Crystal, Space group, Case, Method, Remark, Result
CaNi2O4, "P2/c, #13", at 300 K, r2SCAN+U, -, frequency below which heat is carried in 100 nm grains (50%) 93 cm-1; frequency below which heat is carried in 100 nm grains (90%) 251 cm-1
LiNiO2 (lithium nickelate), "C2/m, #12", -, HSE06, -, largest atomic moment 0.85 μB; magnetisation 0.00 T; lead of parallel spins over the best other order -50 meV per magnetic atom
SrCa2LaPd, "P4/mmm, #123", -, r2SCAN, -, field gradient Vzz (Sr) 1.61 ×10²¹ V/m²; field gradient's asymmetry (Sr) 0.00; quadrupole coupling size (Sr) 11.9 MHz; highest NQR line (Sr) 1.98 MHz; field gradient Vzz (Ca) -4.69 ×10²¹ V/m²; field gradient's asymmetry (Ca) 0.10
Ni(BrO4)2·6H2O, "P-3, #147", -, HSE06, -, calculated band gap 5.2 eV
cubic V3Sn(100) on a hexagonal zirconium(10-10) substrate, -, -, r2SCAN+rVV10, -, work of separation 3.93 J/m²; shortest distance across 2.59 Å; contact potential -0.14 eV
NaNb2O4(AsO4), "P2_1/c, #14", -, r2SCAN, -, quadrupole coupling size (As) 29.2 MHz; highest NQR line (As) 14.6 MHz
Zn(N3)2, C2, -, r2SCAN, -, highest polar longitudinal frequency 2291 cm-1
cubic strontium titanate (110) on orthorhombic tin sesquisulfide (101), -, -, r2SCAN+rVV10 with HSE06 band edges, -, valence offset (film less substrate) -2.26 eV; conduction offset (film less substrate) -0.14 eV
CsNa2LiH4, "Cmcm, #63", -, r2SCAN with spin–orbit coupling, -, valence spin splitting 0.00 meV; valence spin splitting coefficient α 0.00 eV Å; conduction spin splitting 0.00 meV; conduction spin splitting coefficient α 0.00 eV Å
BaGeRuO5, "C2/c, #15", -, r2SCAN, -, mean field temperature 884 K; Curie Weiss temperature -738 K; magnon bandwidth 390 meV; fastest magnon speed 220 km/s
RbNaZnS2, "C2/c, #15", -, r2SCAN+SOC, -, hole mass (harmonic mean over directions) 1.013 m_e
Mn13Al4Sb2Si2O28, C2/m, -, r2SCAN+U and HSE06, -, highest polar longitudinal frequency 971 cm-1
P213 PtAl(100) on P21/c ZrO2(11-1), -, -, r2SCAN+rVV10, -, shortest distance across 1.81 Å; interface dipole 0.362 eV
Sc3ZrCu2, "P4mm, #99", -, r2SCAN, -, interband ε2 (0.5 eV) 80; interband ε2 (0.75 eV) 52; interband ε2 (1 eV) 35; interband ε2 (1.25 eV) 25; interband ε2 (1.5 eV) 20; interband ε2 (2 eV) 18
BaNiN, P42/mmc, -, r2SCAN, -, formation energy -0.5 eV/atom
CmWN3, "Ama2, #40", -, r2SCAN shifted to the HSE06 gap, -, calculated onset above band gap 0.34 eV; onset of direct absorption at 10 per μm 3.23 eV; direct absorption at 589 nm 0.00 per μm; efficiency of an ideal solar cell 0.5 μm thick by direct absorption 9.0 %
Be2SSe, I-42d, -2% biaxial strain in the (100) plane, r2SCAN, -, "hole mass (harmonic mean over directions) 0.480 m_e; energy relative to the unstrained cell 6.796 meV/atom; mean in-plane stress, positive in tension -3.470 GPa"
CrMn3Ni12, "P4/mmm, #123", -, r2SCAN, -, resistivity times mean free path along worst axis 13.9 ×10⁻¹⁶ Ω m²; spin polarisation of current 35 %
In4As3Te, "I-42m, #121", -, r2SCAN+rVV10, -, formation energy -0.3 eV/atom
YCu2Zn9, "I4_1/amd, #141", -, PBEsol, -, bulk modulus 108 GPa
Ni5InSe, P4/mmm, -, r2SCAN, -, calculated band gap 0.0 eV
BaMoSbO6, P312, "(11-20) surface, 5.4 Å film", r2SCAN, -, mean distance to the nearest neighbour 1.941 Å; distance between the film's outermost nuclei 5.239 Å; shortest distance between two atoms 1.701 Å
BaCa2LaTe4, "P2/m, #10", -, r2SCAN+rVV10, -, calculated band gap 0.0 eV
PbP7, "P2_1/c, #14", -, r2SCAN with spin–orbit coupling, "The undoped crystal's own electrons and holes change the coefficient by 10 μV/K or more up to 10¹⁸ per cm³ at 900 K, and the second set's often at heavier doping and lower temperature too. Those values hang on the gap, and on giving electrons and holes the same relaxation time. r2SCAN usually makes a gap too narrow. HSE06 gives these bands a gap of 1.21 eV", undoped conductivity over relaxation time (600 K) 0.0014 ×10¹⁸ per Ω m s; undoped conductivity over relaxation time (900 K) 0.045 ×10¹⁸ per Ω m s